{"compound": "cubic Ba₃InO", "space_group": "Pm3̄m, cubic", "method": "HSE06", "volume [Å³/atom]": 33}
{"compound": "trigonal K₂Cd₂Si₂O₇", "space_group": "P3̄1m, trigonal", "method": "r2SCAN", "volume [Å³/atom]": 13}
{"compound": "LiLa2FeO6", "space_group": "R-3", "system": "-0.75% uniaxial strain along [0001]", "method": "HSE06", "remark": "not the ground state", "computed band gap [eV]": 2.6}
{"compound": "monoclinic Fr₅KBr₆", "space_group": "C2/m, monoclinic", "method": "r²SCAN+rVV10", "mean Bader charge (Fr) [e]": 0.84, "mean Bader charge (K) [e]": 0.86, "mean Bader charge (Br) [e]": -0.84}
{"compound": "tetragonal YTiPt", "space_group": "P4/nmm, tetragonal", "system": "fixed YScPt cell", "method": "PBEsol+DMFT", "largest lasting moment of a d shell in the paramagnet [μB]": 0.145, "largest instantaneous moment of a d shell [μB]": 1.619, "mass enhancement of the quasiparticles": 1.075}
{"compound": "orthorhombic NbV₃C₄", "space_group": "Pmmm, orthorhombic", "method": "MACE-MPA-0 (machine-learned potential)", "shear modulus (Hill average) [GPa]": 182.7, "Young's modulus (Hill average) [GPa]": 460.8, "Poisson's ratio (Hill average)": 0.261, "longitudinal speed of sound in a polycrystal [km/s]": 9.449, "transverse speed of sound in a polycrystal [km/s]": 5.373, "elastic Debye temperature [K]": 835.7}
{"compound": "orthorhombic Sc₂TiNiIr₂Al₃", "space_group": "Amm2, orthorhombic", "method": "r2SCAN", "remark": "metallic, and in good metals electrons carry most of the heat", "bulk over shear modulus": 2.45, "longitudinal sound speed [km/s]": 5.45, "transverse sound speed [km/s]": 2.80, "mean sound speed [km/s]": 3.14, "Debye temperature [K]": 372, "minimum lattice thermal conductivity [W/(m K)]": 0.98}
{"compound": "SrTiO₃ glass", "system": "H atom occupying an O site", "method": "HSE06", "remark": "this method failed its lab check; a learned potential made the glass; the carrier often lies away from the defect", "standard deviation over sites of the transition level above valence band (0/-1) [eV]": 0.22, "standard deviation over sites of the transition level above valence band (+1/-1) [eV]": 0.11}
{"compound": "hexagonal Zr₂Ta₆O₁₉", "space_group": "P6₃/mcm, hexagonal", "method": "r²SCAN+rVV10", "density [g/cm³]": 7.89, "cohesive energy [eV/atom]": 7.55}
{"compound": "hexagonal LaMnNi₃Al", "space_group": "P6̄m2, hexagonal", "method": "r2SCAN", "absorption of a small sphere in water (400 to 700 nm) [μm²/μm³]": 16, "absorption of a small sphere in water (700 to 1350 nm) [μm²/μm³]": 5.5}
{"compound": "monoclinic La₂CoIrO₆", "space_group": "P2₁/c, monoclinic", "system": "(011) surface plane", "method": "r2SCAN", "surface energy [J/m2]": 1.3}
{"compound": "triclinic ZnIn₂TeSe₃", "space_group": "P1, triclinic", "system": "In-on-Zn antisite defect", "method": "HSE06", "transition level above valence band (+1/0) [eV]": 1.64, "transition level below conduction band (+1/0) [eV]": 0.02}
{"compound": "tetragonal Ac₂FeAlO₆", "space_group": "P4/nbm, tetragonal", "method": "r²SCAN+U", "mass that the first step gives off as O2 [%]": 3.8}
{"compound": "trigonal Hf₂ZrCN₂", "space_group": "P3m1, trigonal", "system": "uniaxial strain ε = +3% along [112̄0]", "method": "SevenNet-l3i5 (machine-learned potential)", "lowest optical phonon at the zone centre (negative if imaginary) [cm⁻¹]": 80.19}
{"compound": "trigonal Hf₃TiP₄", "space_group": "P3m1, trigonal", "system": "at 5 gigapascals", "method": "PBEsol", "remark": "without LO-TO splitting", "highest zone-center phonon frequency [cm-1]": 423}
{"compound": "TiO₂(100) (P4₂/mnm) on top of cubic Gd₂O₃(110)", "method": "r²SCAN+rVV10", "work of separation [J/m²]": 1.16, "shortest distance across [Å]": 1.75, "interface dipole [eV]": 2.41}
{"compound": "orthorhombic Ag₂SnGeS₄", "space_group": "Pmn2₁, orthorhombic", "system": "(010) surface plane, outermost layer 2 S, subsurface 2 Ag", "method": "r2SCAN", "tensile surface stress averaged over directions [N/m]": 0.2}
{"compound": "amorphous Ge50Se27Te23", "method": "r²SCAN+rVV10", "remark": "a learned potential made the glass", "harmonic heat capacity (100 K) [J/(g K)]": 0.212, "harmonic heat capacity (150 K) [J/(g K)]": 0.247, "harmonic heat capacity (200 K) [J/(g K)]": 0.263, "harmonic heat capacity (250 K) [J/(g K)]": 0.271, "harmonic heat capacity (300 K) [J/(g K)]": 0.275, "harmonic heat capacity (400 K) [J/(g K)]": 0.280}
{"compound": "LaY2Tl3S3TeSe2", "space_group": "Cm", "method": "MACE-MPA-0 (machine-learned potential)", "transverse speed of sound in a polycrystal [km/s]": 1.575, "elastic Debye temperature [K]": 167.8}
{"compound": "orthorhombic MnNbCo₄", "space_group": "Pmma, orthorhombic", "system": "2/2 superlattice", "method": "PBEsol+DMFT", "largest lasting moment of a d shell in the paramagnet [μB]": 3.570, "largest instantaneous moment of a d shell [μB]": 3.729}
{"compound": "tetragonal Ba₂ThPuO₆", "space_group": "I4/m, tetragonal", "method": "r2SCAN", "net magnetic moment [μB/atom]": 0.0}
{"compound": "monoclinic Zr₅Co", "space_group": "Cm, monoclinic", "method": "r2SCAN", "Neel temperature [K]": 146, "mean field temperature [K]": 250, "Curie Weiss temperature [K]": 217, "magnon bandwidth [meV]": 220, "fastest magnon speed [km/s]": 28}
{"compound": "monoclinic Pd₂Au₂Zn₇", "space_group": "C2/m, monoclinic", "method": "r2SCAN", "resistivity times mean free path along worst axis [×10⁻¹⁶ Ω m²]": 16.6}
{"compound": "monoclinic InSbSe", "space_group": "Cm, monoclinic", "system": "calculated at 300 K", "method": "r²SCAN+rVV10", "lattice thermal conductivity within one 100 nm grain (a) [W/(m K)]": 0.57, "lattice thermal conductivity within one 100 nm grain (b) [W/(m K)]": 4.3, "lattice thermal conductivity within one 100 nm grain (c) [W/(m K)]": 1.2}